Calculated properties

According to r2SCAN, La$_{3}$Ti$_{2}$O$_{7}$ (I4/mmm) has a Ti–O nearest-neighbor distance of 1.96 Å and a La–O nearest-neighbor distance of 2.34 Å.